Calculated properties

NiIrAsO6 (P-31c) by r2SCAN+U => spin polarization at EF 100 %